Calculated properties

When CdSeTeZn (R3m) is calculated with DFT (PBEsol), the unit-cell volume (hexagonal axes) is 335.8 Å³, the number of formula units Z is 3 and the volume per atom is 27.98 Å³.